First-principles data

DFT-r2SCAN gives Cu2Mg7O9 (P-1) a vibrational Helmholtz free energy at 50 K of 69 meV per atom, a vibrational Helmholtz free energy at 100 K of 68 meV per atom, a vibrational Helmholtz free energy at 200 K of 63 meV per atom, a vibrational Helmholtz free energy at 298 K of 50 meV per atom, a vibrational Helmholtz free energy at 600 K of -24 meV per atom and a vibrational Helmholtz free energy at 1000 K of -178 meV per atom.
DFT-HSE06 gives ordered CdSe$_{0.5}$S$_{0.5}$ (P$\bar{4}$m2) (m/n superlattice, m = 4, n = 4) a theoretical VBM–CBM gap of 1.7 eV.
DFT-r2SCAN gives a statistically disordered mixed crystal of Ti$_{2.2}$Mn$_{0.8}$AlC (Pm$\bar{3}$m) a ⟨d$_{NN}$(Ti–C)⟩ of 2.08 Å and a ⟨d$_{NN}$(Mn–C)⟩ of 2.01 Å.
DFT-r2SCAN predicts that intermetallic Fe$_{6}$CoIrPt (P$\bar{3}$m1) has a modulus of elasticity in shear of 90 GPa and a Young modulus of 235 GPa.
r2SCAN+rVV10 with HSE06 band edges gives Se on Te's site in Rb2Te3 (Pnma) (site 4c at 0.01 0.25 0.7, in the growth that favours it most) a midgap formation energy of 0.10 eV.
r2SCAN+U gives the (100) surface of Sr2FeNbO6 (Fm-3m) (ending in Sr2O2 over FeNbO4, from the bulk band edges) a surface electron affinity of 1.7 eV.
HISS predicts that Eu2MgZnAl6 (C222) (+3% biaxial strain in the (100) plane, other dimensions held) (remark: doubtful) has a D(E) averaged from about 0.2 eV below to about 0.2 eV above E$_{F}$ of 0.200 states/eV per atom.
Measurements on InBi (P4/nmm) find a thermal conductivity of 0.011 W/(cm K). r2SCAN+rVV10 predicts that intermetallic InBi (P4/nmm) (T = 300 K) (remark: metallic, and in good metals electrons carry most of the heat; the lattice part leaves out scattering by electrons, so may be too high) has an electronic thermal conductivity at 300 K from the Wiedemann–Franz law (r2SCAN) of 15 W m⁻¹ K⁻¹, a lattice heat conductivity of 1.5 W m⁻¹ K⁻¹, an isotopically pure lattice thermal conductivity of 1.5 W m⁻¹ K⁻¹, a κ$_{lat}$ (grain size 100 nm) of 1.2 W m⁻¹ K⁻¹, a phonon thermal diffusivity D$_{ph}$ of 1.1 mm²/s, a C$_{V}$ per unit volume of 1.34 MJ/(m³ K) and an anharmonic phonon line width in % of frequency (heat-capacity-weighted average) of 3.2.
r2SCAN+rVV10 gives the tin arsenide SnAs$_{2}$ (Pa$\bar{3}$) a B$_{0}$ of 66 GPa.
BEEF-vdW gives the calcium hafnium lead oxide CaHfPb$_{2}$O$_{6}$ (F$\bar{4}$3m) (remark: doubtful: it includes the strain energy of another functional's geometry) a formation energy of -2.1 eV atom⁻¹.
r2SCAN+SOC gives intermetallic MnRh$_{4}$AgGa$_{2}$ (P4/mmm) a μ$_{orb}$ of Rh (spins ∥ b) of -0.011 μ_B and a Rh orbital moment for magnetization along the c axis of -0.008 μ_B.
DFT-HSE06 predicts that the cesium cerium tantalum oxide Cs$_{2}$CeTa$_{2}$O$_{7}$ (C2/m) has a theoretical VBM–CBM gap of 0.0 eV.